DFT results

- YRhPtSi2 (space group P4/nmm): DFT (r2SCAN) unscreened plasma energy of free electrons 4.10 eV, least unscreened plasma energy over polarisations 2.33 eV, lowest plasmon 18.63 eV, plasmonic quality −ε1/ε2 at 633 nm 0.02, sunlight absorbed by an opaque piece 45 %, daylight through a 10 nm film 32 %
- Ni2InP (space group Pmmn, #59): DFT (r2SCAN) unscreened plasma energy of free electrons 4.89 eV, least unscreened plasma energy over polarisations 3.54 eV, lowest plasmon 17.48 eV, sunlight absorbed by an opaque piece 41 %, daylight through a 10 nm film 24 %, width of hyperbolic range 0.00 eV
- Ti4InSiN2 (space group P-6m2, #187): DFT (r2SCAN) unscreened plasma energy of free electrons 3.89 eV, least unscreened plasma energy over polarisations 2.62 eV, lowest plasmon 15.16 eV, sunlight absorbed by an opaque piece 43 %, daylight through a 10 nm film 23 %, width of hyperbolic range 0.00 eV
- Nb5Al3B (space group P63/mcm, #193): DFT (r2SCAN) unscreened plasma energy of free electrons 2.89 eV, least unscreened plasma energy over polarisations 2.63 eV, lowest plasmon 18.82 eV, plasmonic quality −ε1/ε2 at 633 nm 0.02, sunlight absorbed by an opaque piece 42 %, daylight through a 10 nm film 20 %
- ScCoAl4 (space group Cmcm): DFT (r2SCAN) unscreened plasma energy of free electrons 4.26 eV, least unscreened plasma energy over polarisations 2.69 eV, lowest plasmon 16.18 eV, sunlight absorbed by an opaque piece 40 %, daylight through a 10 nm film 18 %, width of hyperbolic range 0.00 eV
- AgTe3 (space group I4/mmm, #139): r2SCAN+rVV10 unscreened plasma energy of free electrons 6.44 eV, least unscreened plasma energy over polarisations 3.62 eV, plasmonic quality −ε1/ε2 at 633 nm 0.42, sunlight absorbed by an opaque piece 22 %, daylight through a 10 nm film 17 %, mean interband ε2 from 800 to 2500 nm 26
- Y3PTe2 (space group C2/m): r2SCAN+rVV10 unscreened plasma energy of free electrons 3.49 eV, least unscreened plasma energy over polarisations 2.63 eV, lowest plasmon 16.17 eV, sunlight absorbed by an opaque piece 60 %, daylight through a 10 nm film 61 %, width of hyperbolic range 0.31 eV
- Sc2CoNiAl (space group Imm2): DFT (r2SCAN) unscreened plasma energy of free electrons 4.25 eV, least unscreened plasma energy over polarisations 2.71 eV, lowest plasmon 14.40 eV, sunlight absorbed by an opaque piece 41 %, daylight through a 10 nm film 22 %, width of hyperbolic range 0.00 eV